{"compound": "Li2MnCl6", "space_group": "P21/c, #14", "method": "r²SCAN+U", "energy above hull [meV/atom]": 37, "density [g/cm³]": 2.40}
{"compound": "NaMg2AlS4", "space_group": "I-42m", "method": "r2SCAN meta-GGA", "energy above hull [meV/atom]": 30, "cohesive energy [eV/atom]": 4.01, "density [g/cm³]": 2.08}
{"compound": "Cu4O(PO4)2", "space_group": "P-1", "method": "r2SCAN meta-GGA", "energy above hull [meV/atom]": 11, "cohesive energy [eV/atom]": 4.73, "density [g/cm³]": 4.51}
{"compound": "Fr2YAgI6", "space_group": "Fm-3m, #225", "method": "r²SCAN+rVV10", "energy above hull [meV/atom]": 12, "density [g/cm³]": 5.41, "formation energy with spin-orbit coupling [eV/atom]": -1.407}
{"compound": "Li2AcInS4", "space_group": "I-42m, #121", "method": "r2SCAN meta-GGA", "energy above hull [meV/atom]": 23, "cohesive energy [eV/atom]": 4.24, "density [g/cm³]": 4.52, "formation energy with spin-orbit coupling [eV/atom]": -1.624}
{"compound": "TcSe3O4", "space_group": "Pm", "method": "r²SCAN+rVV10", "energy above hull [meV/atom]": 164, "cohesive energy [eV/atom]": 4.04, "density [g/cm³]": 4.05}
{"compound": "AgCoPO4", "space_group": "I-4, #82", "method": "r²SCAN+U", "energy above hull [meV/atom]": 23, "density [g/cm³]": 4.33}
{"compound": "Ba2CeThO6", "space_group": "P21/c, #14", "method": "r2SCAN meta-GGA", "energy above hull [meV/atom]": 8, "cohesive energy [eV/atom]": 6.63, "density [g/cm³]": 6.96, "formation energy with spin-orbit coupling [eV/atom]": -3.527}
{"compound": "Na3InP2", "space_group": "P21/c", "method": "r2SCAN meta-GGA", "energy above hull [meV/atom]": 0.0, "cohesive energy [eV/atom]": 2.61, "density [g/cm³]": 3.10}
{"compound": "NbVO4", "space_group": "P21/c", "method": "r²SCAN+U", "energy above hull [meV/atom]": 7, "density [g/cm³]": 5.24}
{"compound": "Fr4Ca3Br10", "space_group": "I4/mmm, #139", "method": "r²SCAN+rVV10", "energy above hull [meV/atom]": 2, "density [g/cm³]": 4.60, "formation energy with spin-orbit coupling [eV/atom]": -2.205}
{"compound": "ThTe2Br2", "space_group": "C2/m", "method": "r²SCAN+rVV10", "energy above hull [meV/atom]": 14, "cohesive energy [eV/atom]": 4.30, "density [g/cm³]": 6.09, "formation energy with spin-orbit coupling [eV/atom]": -1.427}
{"compound": "RaSi2O2N2", "space_group": "Pbcn, #60", "method": "r2SCAN meta-GGA", "energy above hull [meV/atom]": 0.0, "cohesive energy [eV/atom]": 5.96, "density [g/cm³]": 5.89, "formation energy with spin-orbit coupling [eV/atom]": -2.238}
{"compound": "CsCuScF6", "space_group": "Imma, #74", "method": "r2SCAN meta-GGA", "energy above hull [meV/atom]": 5, "cohesive energy [eV/atom]": 4.75, "density [g/cm³]": 3.96}
{"compound": "Rb3NaTi2Cl9", "space_group": "Cm", "method": "r²SCAN+U+rVV10", "energy above hull [meV/atom]": 10, "density [g/cm³]": 2.93}
{"compound": "Cs3CoO2", "space_group": "Pnma", "method": "r²SCAN+rVV10", "energy above hull [meV/atom]": 0.0, "cohesive energy [eV/atom]": 3.40, "density [g/cm³]": 4.97}